{"compound": "Ba₂Mg₇", "space_group": "R3̄m", "method": "r²SCAN", "Ba 5p orbital occupancy per atom": 6.0, "normalized first moment of the occupied Ba 5p projected density of states about EF [eV]": -14.04}